We ran DFT (r2SCAN) on ZnPd₃B (Cc, no. 9) and found that its magnitude of CQ(B) is 0.620 MHz and its highest B NQR frequency is 0.315 MHz.
When ZnFeY₂ (P4/mmm, no. 123) is calculated with DFT (r2SCAN), the magnitude of CQ(Zn) is 4.81 MHz and the highest Zn NQR frequency is 1.44 MHz.
When CeAgTlBr₆ (P3̄1c, no. 163) is calculated with r²SCAN+rVV10, the magnitude of CQ(Br) is 75.5 MHz and the highest Br NQR frequency is 39.2 MHz.
We ran r²SCAN+rVV10 on C₄H₄BrN₂O₃Rb (P2₁/c, no. 14) and found that its magnitude of CQ(Br) is 36.5 MHz and its highest Br NQR frequency is 19.6 MHz.
We ran DFT (r2SCAN) on CoMoTi₂ (P4/mmm, no. 123) and found that its magnitude of CQ(Mo) is 2.04 MHz, its highest Mo NQR frequency is 0.612 MHz, its electric field gradient Vzz at Co is -4.43 ×10²¹ V/m², its (Vxx − Vyy)/Vzz at the Co site is 0.00, its magnitude of CQ(Co) is 45.0 MHz and its highest Co NQR frequency is 9.64 MHz.
When NiSr₂Br₆ (P2₁/c, no. 14) is calculated with r²SCAN+U+rVV10, the magnitude of CQ(Ni) is 11.1 MHz and the highest Ni NQR frequency is 6.37 MHz.
We ran DFT (r2SCAN) on YbEuH₂Br₂ (P4mm, no. 99) and found that its magnitude of CQ(H) is 0.0016 MHz and its highest H NQR frequency is 0.0015 MHz.
When RhCa₂BaO₅ (Immm, no. 71) is calculated with DFT (r2SCAN), the magnitude of CQ(Ca) is 1.22 MHz, the highest Ca NQR frequency is 0.246 MHz, the electric field gradient Vzz at Rh is 10.5 ×10²¹ V/m² and the (Vxx − Vyy)/Vzz at the Rh site is 0.30.
When Sr₂GeO₄ (I4/mmm, no. 139) is calculated with DFT (r2SCAN), the magnitude of CQ(Ge) is 35.6 MHz and the highest Ge NQR frequency is 5.93 MHz.
We ran DFT (r2SCAN) on Ti2V2In (I4/mmm) and found that its magnitude of CQ(V) is 2.59 MHz, its highest V NQR frequency is 0.554 MHz, its electric field gradient Vzz at In is -6.47 ×10²¹ V/m², its (Vxx − Vyy)/Vzz at the In site is 0.00, its magnitude of CQ(In) is 121 MHz and its highest In NQR frequency is 20.1 MHz.
When Nb₄Mn₂Bi₄Sr₄O₂₃ (C2/m, no. 12) is calculated with r²SCAN+U, the magnitude of CQ(Bi) is 406 MHz, the highest Bi NQR frequency is 67.4 MHz, the electric field gradient Vzz at Mn is 5.56 ×10²¹ V/m², the (Vxx − Vyy)/Vzz at the Mn site is 0.97, the magnitude of CQ(Mn) is 44.3 MHz and the highest Mn NQR frequency is 11.8 MHz.
We ran DFT (r2SCAN) on ZnIr₅Ti₂B₂ (P4/mbm, no. 127) and found that its magnitude of CQ(Zn) is 4.40 MHz, its highest Zn NQR frequency is 1.32 MHz, its electric field gradient Vzz at B is 0.40 ×10²¹ V/m², its (Vxx − Vyy)/Vzz at the B site is 0.80, its magnitude of CQ(B) is 0.396 MHz and its highest B NQR frequency is 0.218 MHz.
When Al₆ScLa (P6̄m2, no. 187) is calculated with DFT (r2SCAN), the magnitude of CQ(Sc) is 2.49 MHz and the highest Sc NQR frequency is 0.533 MHz.
We ran DFT (r2SCAN) on Y3MgCo (P-1) and found that its magnitude of CQ(Co) is 17.5 MHz and its highest Co NQR frequency is 3.62 MHz.
When VKO₂F₂ (P2₁/m, no. 11) is calculated with DFT (r2SCAN), the magnitude of CQ(V) is 4.72 MHz and the highest V NQR frequency is 0.927 MHz.
We ran r²SCAN+rVV10 on C6H6NO8PrS (P-1) and found that its magnitude of CQ(S) is 3.44 MHz and its highest S NQR frequency is 1.92 MHz.
When MoVTa (P4/nmm, no. 129) is calculated with DFT (r2SCAN), the magnitude of CQ(V) is 1.62 MHz, the highest V NQR frequency is 0.348 MHz, the electric field gradient Vzz at Mo is 1.56 ×10²¹ V/m², the (Vxx − Vyy)/Vzz at the Mo site is 0.00, the magnitude of CQ(Mo) is 0.828 MHz and the highest Mo NQR frequency is 0.248 MHz.
When NiV2O6 (C2/c) is calculated with r²SCAN+U, the magnitude of CQ(V) is 5.38 MHz and the highest V NQR frequency is 1.15 MHz.
When Cu₂TlRbCl₄ (I222, no. 23) is calculated with r²SCAN+rVV10, the magnitude of CQ(Cl) is 18.7 MHz and the highest Cl NQR frequency is 9.52 MHz.
We ran DFT (r2SCAN) on AlInO₃ (Pnma, no. 62) and found that its magnitude of CQ(Al) is 2.43 MHz and its highest Al NQR frequency is 0.720 MHz.
When CsPt2B2 (C2/m) is calculated with DFT (r2SCAN), the magnitude of CQ(B) is 2.48 MHz and the highest B NQR frequency is 1.26 MHz.
When C₁₀H₁₈CuN₂O₈ (P2₁/c, no. 14) is calculated with r²SCAN+rVV10, the magnitude of CQ(Cu) is 97.9 MHz and the highest Cu NQR frequency is 49.1 MHz.
We ran DFT (r2SCAN) on GaNi₂La₂ (P4/mbm, no. 127) and found that its magnitude of CQ(Ni) is 23.7 MHz, its highest Ni NQR frequency is 11.9 MHz, its electric field gradient Vzz at Ga is 2.50 ×10²¹ V/m², its (Vxx − Vyy)/Vzz at the Ga site is 0.00, its magnitude of CQ(Ga) is 10.3 MHz and its highest Ga NQR frequency is 5.16 MHz.
We ran r²SCAN+rVV10 on NaAg2SbCl6 (R3) and found that its magnitude of CQ(Sb) is 9.62 MHz and its highest Sb NQR frequency is 2.89 MHz.